{"formula": "Cs₂Al₂O(PO₄)₂", "sg": "P1̄", "xc": "r²SCAN", "principal EFG component V_zz at the Cs site [×10²¹ V/m²]": 7.08, "cesium electric field gradient (EFG) asymmetry parameter": 0.65, "modulus of the cesium nuclear quadrupole coupling e²Qq/h [MHz]": 0.587, "maximum cesium nuclear quadrupole resonance (NQR) frequency [MHz]": 0.120, "principal EFG component V_zz at the Al site [×10²¹ V/m²]": -2.42, "aluminum electric field gradient (EFG) asymmetry parameter": 0.07}
{"formula": "Co10SnB3", "sg": "Fm-3m", "xc": "r²SCAN", "principal EFG component V_zz at the Sn site [×10²¹ V/m²]": 0.00, "principal EFG component V_zz at the B site [×10²¹ V/m²]": 0.19, "boron electric field gradient (EFG) asymmetry parameter": 0.00, "modulus of the boron nuclear quadrupole coupling e²Qq/h [MHz]": 0.188, "maximum boron nuclear quadrupole resonance (NQR) frequency [MHz]": 0.094}
{"formula": "La₃FeC₄", "sg": "C2/m", "xc": "r²SCAN", "principal EFG component V_zz at the Fe site [×10²¹ V/m²]": -14.3, "iron electric field gradient (EFG) asymmetry parameter": 0.21}
{"formula": "W₃Al", "sg": "Pm3̄n", "xc": "r²SCAN", "principal EFG component V_zz at the W site [×10²¹ V/m²]": 4.14, "tungsten electric field gradient (EFG) asymmetry parameter": 0.00, "principal EFG component V_zz at the Al site [×10²¹ V/m²]": 0.00}